Simulation summary

Q: What does DFT-r2SCAN give for O5SeTi6 (space group P-62m) (biaxially strained by +2% in the (10-10) plane)?
A: The volume is 11.2 Å³/atom.

Task: estimate the r²SCAN+rVV10 result for fcc Pd (111) deposited on cubic CdSe (110), fit 3 (remark: this method failed a lab check: work of separation).
Answer: work of separation 1.58 J/m²

Q: What does DFT-r2SCAN give for Co8Cu (space group I4/mmm)?
A: The reflectance (450 nm) is 58 %, the reflectance (550 nm) is 61 %, the reflectance (633 nm) is 65 % and the reflectance (650 nm) is 66 %.

Q: What does DFT-PBEsol give for LiAg4Cl5 (space group I4/m)?
A: The lowest optical phonon at the zone centre (negative if imaginary) is 35.46 cm⁻¹.

Q: What does DFT-r2SCAN give for Si covered by amorphous HfxZr1−xO2 (x = 0.9) (remark: a learned potential made the glass; this method failed its lab check)?
A: The insulator density is 8.398 g/cm³ and the insulator's optical permittivity is 4.052.

Q: What does r²SCAN+U give for F7Mn6O5 (space group P1)?
A: The energy above hull is 53 meV/atom and the density is 4.38 g/cm³.

Q: What does r²SCAN+U+rVV10 shifted to the HSE06 gap give for Br6CsNiSc (space group P312)?
A: The refractive index at 589 nm (across c) is 1.88 and the refractive index at 589 nm (along c) is 1.84.

Q: What does DFT-r2SCAN give for AgTi2Zn (space group P4mm) (remark: metallic, and in good metals electrons carry most of the heat)?
A: The bulk over shear modulus is 2.35, the longitudinal sound speed is 5.18 km/s, the transverse sound speed is 2.70 km/s, the mean sound speed is 3.02 km/s, the Debye temperature is 355 K and the minimum lattice thermal conductivity is 0.92 W/(m K).

Q: What does PET-OMat-S (machine-learned potential) give for Pt3Ta2 (space group I4/mmm)?
A: The shear modulus (Hill average) is 97.55 GPa, the Young's modulus (Hill average) is 255.6 GPa, the elastic constant C11 is 394.7 GPa, the elastic constant C12 is 105.4 GPa, the elastic constant C13 is 157.7 GPa and the elastic constant C33 is 389.9 GPa.

Task: estimate the r²SCAN with spin–orbit coupling result for free carriers (electrons) in CuFS2 (space group C222_1) (remark: The undoped crystal's own electrons and holes change the coefficient by 10 μV/K or more up to 10²¹ per cm³ at 300 K, up to 10²¹ at 600 K and up to 10²¹ at 900 K, and the second set's often at heavier doping and lower temperature too. Those values hang on the overlap, and on giving electrons and holes the same relaxation time. r2SCAN can close a real gap. HSE06 gives these bands no gap).
Answer: Seebeck coefficient at 900 K (doping 1e+18 per cm³) -12 μV/K, Seebeck coefficient at 900 K (doping 1e+19 per cm³) -12 μV/K, Seebeck coefficient at 900 K (doping 1e+20 per cm³) -13 μV/K and Seebeck coefficient at 900 K (doping 1e+21 per cm³) -18 μV/K

Task: estimate the r²SCAN+rVV10 result for tetragonal TiAl (001) deposited on orthorhombic CaTi2O4 (001).
Answer: work of separation 3.01 J/m², shortest distance across 1.90 Å and contact potential 1.77 eV

Q: What does r²SCAN+rVV10 give for Ni3V (space group P6_3/mmc)?
A: The density of states within about 0.2 eV of the Fermi level is 0.807 states/eV per atom.

Task: estimate the DFT-r2SCAN result for BaCu4O17P4Ti (space group P42_12).
Answer: rms displacement along one axis at 0 K (Ba) 0.040 Å, rms displacement along one axis at 0 K (Cu) 0.043 Å, rms displacement along one axis at 0 K (Ti) 0.039 Å, rms displacement along one axis at 0 K (P) 0.040 Å and rms displacement along one axis at 0 K (O) 0.058 Å

Q: What does DFT-r2SCAN give for iron monogermanide (FeGe) (space group Pnma)?
A: The reflectance (450 nm) is 48 %, the reflectance (550 nm) is 50 %, the reflectance (633 nm) is 54 % and the reflectance (650 nm) is 54 %.

Task: estimate the DFT-HSE06 result for a boron dopant on a carbon site next to a vacant silicon site in 3C-carborundum (remark: B_C–v_Si(+1) can rearrange into a lower defect; v_Si(+1) can rearrange into a lower defect; v_Si can rearrange into a lower defect).
Answer: binding energy (positive if they attract) (Fermi level at the valence band's top) 1.80 eV

Q: What does r²SCAN+U give for HKMnO10P3 (space group C2/c)?
A: The mean Bader charge (K) is 0.92 e, the mean Bader charge (Mn) is 1.99 e, the mean Bader charge (H) is 0.68 e, the mean Bader charge (P) is 3.89 e and the mean Bader charge (O) is -1.52 e.

Task: estimate the DFT-r2SCAN result for H5K2NaZn (space group I4/mcm).
Answer: mean Bader basin volume (K) 20.9 Å³, mean Bader basin volume (Na) 12.4 Å³, mean Bader basin volume (Zn) 17.0 Å³ and mean Bader basin volume (H) 14.9 Å³

Task: estimate the DFT-r2SCAN result for lead(II) zirconate (PbZrO3) (space group P2_1/c).
Answer: rms displacement at 298 K (O, a) 0.104 Å, rms displacement at 298 K (O, b) 0.091 Å and rms displacement at 298 K (O, c) 0.102 Å

Task: estimate the DFT-r2SCAN result for Ca(HF2)2 (space group Fddd).
Answer: electron density of states mass 0.58 m_e, effective density of conduction states at 300 K 1.1e+19 per cm³, distance to the next conduction band 1.43 eV, hole mass 6.5 m_e, hole density of states mass 6.0 m_e and effective density of valence states at 300 K 3.7e+20 per cm³

Task: estimate the DFT-PBEsol result for a zinc dopant on a copper site (site 2 of 3) in Ag3Cu3P2S8 (space group P1) (site fraction 1/6).
Answer: substitution energy 0.44 eV

Task: estimate the DFT-HSE06 result for AsIn4N2P (space group Cm).
Answer: formation energy 0.07 eV/atom

Task: estimate the r²SCAN+rVV10 result for TlAuBr6 (space group P-1).
Answer: hole density of states mass 5.9 m_e, effective density of valence states at 300 K 3.6e+20 per cm³ and distance to the next valence band 0.03 eV

Q: What does DFT-r2SCAN give for Ca2Ga2LaZn2 (space group R-3m)?
A: The mean Bader basin volume (Ca) is 20.0 Å³, the mean Bader basin volume (La) is 23.8 Å³, the mean Bader basin volume (Zn) is 24.5 Å³ and the mean Bader basin volume (Ga) is 35.2 Å³.

Q: What does DFT-r2SCAN give for InN2Zr4 (space group Cmcm)?
A: The shear modulus is 91.6 GPa, the Young's modulus is 232 GPa, the Poisson ratio is 0.26, the density is 7.27 g/cm³, the hydrostatic bulk modulus is 163 GPa and the universal anisotropy index is 0.26.